Simulation summary

Within r²SCAN, a silver dopant on a platinum site in PtPd₂Ni₉ (P4/mmm, no. 123) (sublattice concentration 1/4) is found to have a mean density of states in a window of roughly ±0.4 eV centred on EF of 1.102 states/eV per atom, a spin polarization near the Fermi level of -73.61 %, a net spin magnetisation per cell of 32.03 μB and a largest on-site spin moment of 0.871 μB.
Within r2SCAN+rVV10 with HSE06 band edges, Bi(0001) on Ta2O5(111) (B-type pentoxide structure) is found to have an n-type barrier height of 0.96 eV.
Within r²SCAN, HfTi₂O (Cmmm, no. 65) is found to have a net magnetic moment μ of 0.00 μB/atom.
YMgCu₄ (Cmmm, no. 65) was studied in r²SCAN, where its calculated electronic band gap equals 0.00 eV.
TlMnF₄ (C2/c, no. 15) was studied in r2SCAN+U (remark: the magnetic order is undecided), where its net magnetic moment μ equals 0.67 μB/atom.
NaYbAs₂O₇ (C2, no. 5) was studied in r²SCAN, where its per-atom electron population of the occupied Yb(5d) states equals 1.2, its mean energy of the filled ytterbium 5d states measured from the valence band edge equals -3.23 eV, its per-atom electron population of the occupied Yb(4f) states equals 13, its mean energy of the filled ytterbium 4f states measured from the valence band edge equals -1.25 eV, its per-atom electron population of the occupied As(4s) states equals 0.5 and its mean energy of the filled arsenic 4s states measured from the valence band edge equals -8.78 eV.
Within spin-polarised G₀W₀@HSE06, CuSnO₃ (P1̄, no. 2) (start: HSE06) is found to have a height of the lowest empty d state above the conduction band bottom from one-shot GW on top of HSE06 of 0.61 eV.
Li2V3O5 (P42/m) was studied in r2SCAN+U, where its crystal density equals 4.50 g/cm³ and its ΔE vs. competing phases equals 43 meV per atom.
Within r2SCAN+U, TlU₃O₉ (Cmmm, no. 65) is found to have an energy above the convex hull of 36 meV per atom and a crystal density of 7.55 g/cm³.
Within r2SCAN+rVV10, C14H10CuN2O8 (P-1) is found to have a paramagnetic Curie temperature θp of -0.46 K.
Within r²SCAN, Sr₃Si₅ (P6̄2m, no. 189) is found to have a 11 component of the elastic stiffness tensor in Voigt notation of 108 GPa, a 12 component of the elastic stiffness tensor in Voigt notation of 25.5 GPa, a 13 component of the elastic stiffness tensor in Voigt notation of 22.5 GPa, a 33 component of the elastic stiffness tensor in Voigt notation of 90.2 GPa and a 44 component of the elastic stiffness tensor in Voigt notation of 34.6 GPa.
Within r²SCAN, WRu₇ (P6̄m2, no. 187) is found to have an elastic compliance sum S11 + S12 at 0 K of 1.48 1/TPa, a s13(0 K) of -0.42 1/TPa and a s33(0 K) of 1.76 1/TPa.